Computed values

| Formula | Symmetry | Functional | Result |
|---|---|---|---|
| Sr<sub>2</sub>Bi<sub>2</sub>Sn<sub>3</sub>I<sub>10</sub> | R3m | r2SCAN+rVV10 | cell volume V (hexagonal axes, 51 atoms) 2122 Å³; volume per atom 41.61 Å³ |
| Rb2AlGaSe3S | P1 | r2SCAN-L | cell volume V (8 atoms) 246.7 Å³; volume per atom 30.83 Å³ |
| SrCdBiF | P4/nmm | r2SCAN+D3(BJ)-ATM | cell volume V 193.6 Å³; number of atoms in the cell 8 |
| Ga<sub>4</sub>Te<sub>2</sub>SeS | P3m1 | PBE+D3 | cell volume V 217.5 Å³; number of formula units Z 1 |
| Cu<sub>2</sub>AlBS<sub>4</sub> | I-4 | HSE06 | cell volume V (Z = 2) 261.8 Å³; volume per atom 16.36 Å³ |
| orthorhombic Be2Os(CN)6 | Immm, #71 | r2SCAN+rVV10 | cell volume V (30 atoms) 561.6 Å³ |
| CaNd<sub>2</sub>S<sub>2</sub>F<sub>4</sub> | I4/mmm | PBE | cell volume V 302.8 Å³; number of formula units Z 2 |
| InSbTe<sub>2</sub> | R3m | LDA | cell volume V (hexagonal axes) 377.1 Å³; number of atoms in the cell 12; volume per atom 31.42 Å³ |
| ScLaSi<sub>2</sub>O<sub>7</sub> | C2 | MACE-MPA-0 (machine-learned potential) | cell volume V (22 atoms) 287.4 Å³; volume per atom 13.06 Å³ |
| Sc<sub>3</sub>Ru<sub>4</sub>In | R-3m | r2SCAN | cell volume V (hexagonal axes) 391.7 Å³; number of atoms in the cell 24 |
| CsO<sub>4</sub>Br | I4<sub>1</sub>/amd | r2SCAN | cell volume V (24 atoms) 485.6 Å³ |
| SbI3 | P-31m | r2SCAN+rVV10 | cell volume V 330.6 Å³; number of formula units Z 2; volume per atom 41.32 Å³ |
| Mg<sub>3</sub>BeTe<sub>4</sub> | P-43m | r2SCANh | cell volume V (8 atoms) 244.3 Å³; volume per atom 30.54 Å³ |
| NbSn<sub>2</sub> | Fddd | r2SCAN | cell volume V (48 atoms) 1081 Å³ |
| Sb<sub>2</sub>Se<sub>2</sub>Te | R-3m | PBE+D4 | cell volume V (hexagonal axes) 421.6 Å³; number of formula units Z 3 |
| GaAl<sub>5</sub>N<sub>6</sub> | P3m1 | r2SCAN | cell volume V (Z = 1) 127.1 Å³; volume per atom 10.59 Å³ |
| PbSnTe<sub>2</sub> | R-3m | PBEsol | cell volume V (hexagonal axes) 384.5 Å³; number of atoms in the cell 12 |
| Mo<sub>2</sub>S<sub>2</sub>SeTe | P1 | r2SCAN+D3(BJ) | cell volume V 121.0 Å³; number of atoms in the cell 6 |
| Ac4TeSeS4 | P-3m1 | r2SCAN+rVV10 | cell volume V 318.1 Å³; number of atoms in the cell 10 |
| Hf<sub>2</sub>Sn | I4/mcm | PBEsol | cell volume V 258.9 Å³; number of atoms in the cell 12 |
| ullmannite-type IrSbSe | - | HSE06 | cell volume V 237.1 Å³; number of formula units Z 4 |
| tetragonal KCuF<sub>3</sub> | I4/mcm | revTPSS | cell volume V (20 atoms) 271.2 Å³ |
| TlScS<sub>2</sub> | P-3m1 | r2SCAN | cell volume V (4 atoms) 94.20 Å³ |
| CaZn<sub>6</sub>O<sub>7</sub> | Imm2 | MACE-MPA-0 (machine-learned potential) | cell volume V 366.5 Å³; number of atoms in the cell 28 |